First-principles data

BiNaCs$_{2}$ (Fm$\bar{3}$m) / r2SCAN+rVV10 / unit cell volume: 765.1 Å³ / number of atoms in the cell: 16
Pd$_{7}$Mn$_{3}$ (C2/m) / r2SCAN meta-GGA / unit cell volume: 297.2 Å³ / number of atoms in the cell: 20 / volume per atom: 14.86 Å³